compound, symmetry, system, functional, remark, cleavage energy E_cl [J m-2]
hexagonal BN, #187, "2D sheet, layer count 3", rev-vdW-DF2, -, 0.38
monoclinic BiSb3Se2Te4, #8, "2D sheet, layer count 2", PET-OMat-S+D3(BJ) (machine-learned potential), -, 0.40
1T-SnSe2, #164, "2D sheet, layer count 2", PBE+D3(BJ), -, 0.37
orthorhombic AgNO2, #44, "2D sheet, 1 monolayer", r²SCAN+D3(BJ), -, 0.59
MoSTe, P63mc, "sheet, 3 layers", LDA, -, 0.53
monoclinic Bi3SbTe6, #8, "2D sheet, layer count 3", r²SCAN+D3(BJ), -, 0.31
3R-MoSSe, #160, "2D sheet, layer count 4", PET-MAD-S 1.6+D3(BJ) (machine-learned potential), -, 0.50
tetragonal PbF4, #139, "2D sheet, 1 monolayer", r²SCAN+D3(BJ), -, 0.37
monoclinic TaMoSe4, #8, "2D sheet, layer count 2", MS2, doubtful: it includes the strain energy of another functional's geometry, 0.00
1T-HfS2, #164, "2D sheet, layer count 4", MACE-MPA-0+D3(BJ) (machine-learned potential), -, 0.37
WSSe, P3m1, "sheet, 2 layers", r²SCAN+D3(BJ), -, 0.50
Ga2TeSe, P3m1, "sheet, 1 layer", MACE-MPA-0+D3(BJ) (machine-learned potential), -, 0.36
PbSiCS, R3m, "sheet, 2 layers", PBEsol+D3, -, 0.29
monoclinic TiSnSe4, #10, "2D sheet, 1 monolayer", LDA, -, 0.25
brucite H2MgO2, #164, "2D sheet, layer count 4", rVV10, -, 0.57
SnCuO2, P4mm, "sheet, 1 layer", rVV10, -, 0.38